{"compound": "PbHg₃F₈ (lead mercury fluoride)", "space_group": "#221", "method": "r2SCAN", "energy above hull [meV/atom]": 1, "cohesive energy [eV/atom]": 2.79, "density [g/cm³]": 8.94, "formation energy with spin-orbit coupling [eV/atom]": -1.805}
{"compound": "Na4Sm3BiSe8", "space_group": "R-3m", "method": "r2SCAN+rVV10", "remark": "4f levels left out", "energy above hull [meV/atom]": 2, "density [g/cm³]": 5.48, "formation energy with spin-orbit coupling [eV/atom]": -1.675}
{"compound": "Ag₃IBr₂", "space_group": "#44", "method": "r2SCAN+rVV10", "energy above hull [meV/atom]": 59, "cohesive energy [eV/atom]": 2.64, "density [g/cm³]": 5.42, "formation energy with spin-orbit coupling [eV/atom]": -0.312}
{"compound": "CaErO(BO₃)", "space_group": "#62", "method": "r2SCAN", "remark": "4f levels left out", "energy above hull [meV/atom]": 0.0, "density [g/cm³]": 5.35}